Calculated properties

When CsCl-type rubidium iodide (RbI) [No. 221] is calculated with r2SCAN+rVV10, harmonic, the ω_upper/ω_lower of the lowest phonon gap (r2SCAN, 1 if none) is 1, the phonon zero-point energy computed with the r2SCAN functional is 11.3 meV per atom and the phonon entropy at 298 K calculated with r2SCAN is 113.4 J/(mol K). Experimentally, RbI (Fm-3m) has a standard entropy of 28.21 cal/(mol K) (298 K).
When amorphous Si0.65B0.26Al0.09O1.825 is calculated with r2SCAN+rVV10 (remark: a learned potential made the glass), the vibrational entropy at 300 K is 1.68 k_B per atom and the zero-point energy is 110 meV per atom.
We ran PBEsol+DMFT on NiOZr3 [No. 63] (+0.75% (010) biaxial strain) and found that its coefficient of the T-linear term in the electronic heat capacity is 8.925 mJ/(mol K²).
We ran r2SCAN on TaZrB4 [P6/mmm] and found that its minimum optical phonon frequency ω_min at the Γ point (imaginary modes negative) is 170.9 cm⁻¹, its orientation-averaged linear thermal expansion coefficient α_L(300 K) is 5.302 ppm/K, its linear thermal expansion coefficient perpendicular to the c axis at room temperature is 3.840 ppm/K, its linear thermal expansion coefficient parallel to the c axis at room temperature is 8.224 ppm/K, its Grüneisen parameter at room temperature is 1.571 and its molar heat capacity at constant pressure and 300 K is 98.70 J/(mol K).
When Al3NiY3 [No. 12] is calculated with r2SCAN, the E_above_hull is 46 meV per atom, the atomization energy per atom is 4.46 eV per atom, the electronic DOS g(E_F) is 0.70 per eV per atom, the unrenormalized Sommerfeld coefficient γ_0 is 11.55 mJ/(mol K²) and the volumetric mass density is 4.33 g cm⁻³.
We ran r2SCAN on Ge2Ho3Ni [No. 62] and found that its E_above_hull is 0.0 meV per atom, its electronic DOS g(E_F) is 0.44 per eV per atom, its unrenormalized Sommerfeld coefficient γ_0 is 6.18 mJ/(mol K²), its volumetric mass density is 8.91 g cm⁻³ and its total magnetic moment without the 4f contribution is 0.81 μB per formula unit.
When C40 NbSi2 [P6422] is calculated with r2SCAN, the E_above_hull is 0.0 meV per atom, the atomization energy per atom is 5.79 eV per atom, the electronic DOS g(E_F) is 0.34 per eV per atom, the unrenormalized Sommerfeld coefficient γ_0 is 2.40 mJ/(mol K²) and the volumetric mass density is 5.67 g cm⁻³. When it is measured, the Sommerfeld coefficient is 3.45 mJ/(mol K²) (low-temperature specific heat) and the density is 5.7 g/cm³ (X-ray).
When HfPdPtRh [No. 47] is calculated with PBEsol+DMFT, the coefficient of the T-linear term in the electronic heat capacity is 8.844 mJ/(mol K²).
We ran r2SCAN on Sc2RuSi2 [C2/m] and found that its phonon entropy at 50 K is 5.5 J/(mol K), its phonon entropy at 100 K is 29.5 J/(mol K), its phonon entropy at 200 K is 83.0 J/(mol K), its phonon entropy at 298 K is 124.5 J/(mol K), its phonon entropy at 600 K is 206.5 J/(mol K) and its phonon entropy at 1000 K is 268.5 J/(mol K).
We ran r2SCAN+rVV10 on AsTe [No. 225] and found that its E_above_hull is 125 meV per atom, its atomization energy per atom is 2.66 eV per atom, its electronic DOS g(E_F) is 0.48 per eV per atom, its unrenormalized Sommerfeld coefficient γ_0 is 2.24 mJ/(mol K²), its volumetric mass density is 6.63 g cm⁻³ and its formation enthalpy with spin-orbit coupling is 0.124 eV per atom.
We ran r2SCAN, harmonic on Ge53Pb [No. 216] (element: Pb) and found that its phonon zero-point energy computed with the r2SCAN functional is 34.9 meV per atom, its phonon entropy at 298 K calculated with r2SCAN is 1723 J/(mol K), its lead phonon band centre ω_av (r2SCAN) is 98 cm⁻¹, its lead mean force constant ⟨F⟩ calculated with r2SCAN is 180 N/m, its RMS displacement of Pb along one axis at 0 K (r2SCAN) is 0.0356 Å and its RMS displacement of Pb along one axis at 298 K (r2SCAN) is 0.104 Å.
We ran r2SCAN on Mo8Ta3W [No. 1] and found that its E_above_hull is 31 meV per atom, its atomization energy per atom is 6.52 eV per atom, its electronic DOS g(E_F) is 0.43 per eV per atom, its unrenormalized Sommerfeld coefficient γ_0 is 12.1 mJ/(mol K²), its volumetric mass density is 12.79 g cm⁻³ and its formation enthalpy with spin-orbit coupling is -0.111 eV per atom.